| crystal | symmetry | functional | result |
|---|---|---|---|
| Na3Al2As3 | Cmcm | r2SCAN + spin-orbit coupling | spin-splitting energy ΔE (VB) 0.00 meV; valence-band spin-splitting coefficient α 0.00 eV Å; conduction-electron spin splitting 0.00 meV; conduction-band spin-splitting coefficient α 0.00 eV Å |
| NaTlCa2F8 | Pmmm | r2SCAN + spin-orbit coupling | spin-splitting energy ΔE (VB) 0.00 meV; valence-band spin-splitting coefficient α 0.00 eV Å; conduction-electron spin splitting 0.00 meV; conduction-band spin-splitting coefficient α 0.00 eV Å |
| collinsite (Ca2Mg(PO4)2·2H2O) | - | r2SCAN + spin-orbit coupling | spin-splitting energy ΔE (VB) 0.00 meV; valence-band spin-splitting coefficient α 0.00 eV Å; conduction-electron spin splitting 0.00 meV; conduction-band spin-splitting coefficient α 0.00 eV Å |
| InAs3O9 | Cc | r2SCAN + spin-orbit coupling | spin-splitting energy ΔE (VB) 0.00 meV; conduction-electron spin splitting 0.00 meV |
| RbSrHgBi | F-43m | r2SCAN + spin-orbit coupling | spin-splitting energy ΔE (VB) 28 meV; valence-band spin-splitting coefficient α 1.1 eV Å; conduction-electron spin splitting 62 meV; conduction-band spin-splitting coefficient α 1.5 eV Å |
| BaYAgS3 | P2_1/m | r2SCAN + spin-orbit coupling | spin-splitting energy ΔE (VB) 0.00 meV; valence-band spin-splitting coefficient α 0.00 eV Å; conduction-electron spin splitting 0.00 meV; conduction-band spin-splitting coefficient α 0.00 eV Å |
| Bi6HfO8(PO4)2 | C2 | r2SCAN + spin-orbit coupling | spin-splitting energy ΔE (VB) 0.00 meV; conduction-electron spin splitting 28 meV; conduction-band spin-splitting coefficient α 0.38 eV Å |
| Cs2LiNbSe4 | Fddd | r2SCAN + spin-orbit coupling | spin-splitting energy ΔE (VB) 0.00 meV; valence-band spin-splitting coefficient α 0.00 eV Å; conduction-electron spin splitting 0.00 meV; conduction-band spin-splitting coefficient α 0.00 eV Å |
| PbGa2O5 | Cmcm | r2SCAN + spin-orbit coupling | spin-splitting energy ΔE (VB) 0.00 meV; valence-band spin-splitting coefficient α 0.00 eV Å; conduction-electron spin splitting 0.00 meV; conduction-band spin-splitting coefficient α 0.00 eV Å |
| GeWO4 | C2/c | r2SCAN + spin-orbit coupling | spin-splitting energy ΔE (VB) 0.00 meV; valence-band spin-splitting coefficient α 0.00 eV Å; conduction-electron spin splitting 0.00 meV; conduction-band spin-splitting coefficient α 0.00 eV Å |
| KInZrF6 | P-31c | r2SCAN + spin-orbit coupling | spin-splitting energy ΔE (VB) 0.00 meV; valence-band spin-splitting coefficient α 0.00 eV Å; conduction-electron spin splitting 0.00 meV; conduction-band spin-splitting coefficient α 0.00 eV Å |
| PbCd3Cl8 | R-3m | r2SCAN + spin-orbit coupling | spin-splitting energy ΔE (VB) 0.00 meV; valence-band spin-splitting coefficient α 0.00 eV Å; conduction-electron spin splitting 0.00 meV; conduction-band spin-splitting coefficient α 0.00 eV Å |
| Ca5Si2N6 | C2/c | r2SCAN + spin-orbit coupling | spin-splitting energy ΔE (VB) 0.00 meV; valence-band spin-splitting coefficient α 0.00 eV Å; conduction-electron spin splitting 0.00 meV; conduction-band spin-splitting coefficient α 0.00 eV Å |
| LaGaOS2 | Pbcm | r2SCAN + spin-orbit coupling | spin-splitting energy ΔE (VB) 0.00 meV; valence-band spin-splitting coefficient α 0.00 eV Å; conduction-electron spin splitting 0.00 meV; conduction-band spin-splitting coefficient α 0.00 eV Å |
| LiBiO3 | Pccn | r2SCAN + spin-orbit coupling | spin-splitting energy ΔE (VB) 0.00 meV; valence-band spin-splitting coefficient α 0.00 eV Å; conduction-electron spin splitting 0.00 meV; conduction-band spin-splitting coefficient α 0.00 eV Å |
| Rb2B4O7 | P-1 | r2SCAN + spin-orbit coupling | spin-splitting energy ΔE (VB) 0.00 meV; valence-band spin-splitting coefficient α 0.00 eV Å; conduction-electron spin splitting 0.00 meV; conduction-band spin-splitting coefficient α 0.00 eV Å |
| Ca3AlP3 | P-1 | r2SCAN + spin-orbit coupling | spin-splitting energy ΔE (VB) 0.00 meV; valence-band spin-splitting coefficient α 0.00 eV Å; conduction-electron spin splitting 0.00 meV; conduction-band spin-splitting coefficient α 0.00 eV Å |
| Ag3RhF6 | Fmmm | r2SCAN + spin-orbit coupling | spin-splitting energy ΔE (VB) 0.00 meV; valence-band spin-splitting coefficient α 0.00 eV Å; conduction-electron spin splitting 0.00 meV; conduction-band spin-splitting coefficient α 0.00 eV Å |
| CaB2C6 | Fmm2 | r2SCAN + spin-orbit coupling | spin-splitting energy ΔE (VB) 3 meV; conduction-electron spin splitting 1 meV |
| Na2Sb2(C2O4)F6 | C2/c | r2SCAN + spin-orbit coupling | spin-splitting energy ΔE (VB) 0.00 meV; valence-band spin-splitting coefficient α 0.00 eV Å; conduction-electron spin splitting 0.00 meV; conduction-band spin-splitting coefficient α 0.00 eV Å |
| CaCuSeF | P4/nmm | r2SCAN + spin-orbit coupling | spin-splitting energy ΔE (VB) 0.00 meV; valence-band spin-splitting coefficient α 0.00 eV Å; conduction-electron spin splitting 0.00 meV; conduction-band spin-splitting coefficient α 0.00 eV Å |
| CsAg2BrCl2 | P2_1/m | r2SCAN + spin-orbit coupling | spin-splitting energy ΔE (VB) 0.00 meV; valence-band spin-splitting coefficient α 0.00 eV Å; conduction-electron spin splitting 0.00 meV; conduction-band spin-splitting coefficient α 0.00 eV Å |
| CaSc2S4 | Cmcm | r2SCAN + spin-orbit coupling | spin-splitting energy ΔE (VB) 0.00 meV; valence-band spin-splitting coefficient α 0.00 eV Å; conduction-electron spin splitting 0.00 meV; conduction-band spin-splitting coefficient α 0.00 eV Å |
| CsGaGeSe3 | Cmcm | r2SCAN + spin-orbit coupling | spin-splitting energy ΔE (VB) 0.00 meV; valence-band spin-splitting coefficient α 0.00 eV Å; conduction-electron spin splitting 0.00 meV; conduction-band spin-splitting coefficient α 0.00 eV Å |